Computed values

According to r2SCAN+rVV10, La2MgAs2 (P4/mbm) has a wavelength (dip in reflectance) of 460 nm and a reflectance (dip in reflectance) of 36 %.
According to r2SCAN, Y2Ru2Ge2C (#12) has a bulk modulus of 127 GPa.
At the r2SCAN+rVV10 level, the γ′-Cu3Al(001)/tetragonal NbP(001) interface shows a shortest distance across of 2.48 Å.
According to r2SCAN, EuRhIn (#62) has a bulk modulus of 78 GPa.
At the r2SCAN+rVV10 level, TlBi2 (#191) shows a states at the Fermi level per eV per atom of its element (Tl 6s) of 0.041, a states at the Fermi level per eV per atom of its element (Tl 6p) of 0.32, a states at the Fermi level per eV per atom of its element (Bi 6s) of 0.044 and a states at the Fermi level per eV per atom of its element (Bi 6p) of 0.44.
At the HISS level, the (110) surface of NbWO4 (I41md) (9.8 Å film) shows a surface ionization energy of 5.3 eV.
According to r2SCAN, Zn3CdHg2S6 (#1) has a bulk modulus of 68 GPa.
At the r2SCAN+rVV10 level, Ba2B6O9(OH)4 (#4) shows a formation energy of -2.5 eV per atom.
According to r2SCAN, a (001)-oriented CsAu2F7 surface (#15) (thickness t = 12.6 Å) has a surface energy of 0.1 J/m².
According to BLYP, NiAlIn (#216) (remark: doubtful) has a density of states within about 0.4 eV of the Fermi level of 0.437 states/eV per atom.
According to r2SCAN, ZrFeIrAl (#216) (remark: signs depend on the cell's orientation) has a piezoelectric strain coefficient (d14) of -3.9 pC/N.
According to r2SCAN+rVV10, Tl2InSe3 (#72) has a formation energy of -0.6 eV per atom.
At the r2SCAN+rVV10, by a search for non-collinear orders level, Fe3CrC2O4F12 (Cm) shows a net moment with spins free to turn of 1.37 μB per formula unit.
At the r2SCAN-L level, CaMg5As4 (#164) shows a hole mass (harmonic mean over directions) of 0.281 m_e.
According to r2SCAN+U, Sr3Ti2NbO9 (P-3m1) has a plasma frequency of 3.02 eV, a rms Fermi velocity of 4.58 ×10⁵ m/s, a resistivity times mean free path of 24.7 ×10⁻¹⁶ Ω m², a lowest plasma frequency of 3.01 eV, a highest plasma frequency of 3.04 eV and a resistivity times mean free path along best axis of 24.7 ×10⁻¹⁶ Ω m².
According to r2SCAN, MoPd6Au (#123) has a nearest neighbours (Mo–Pd) of 2.71 Å, a nearest neighbours (Pd–Pd) of 2.71 Å and a nearest neighbours (Pd–Au) of 2.78 Å.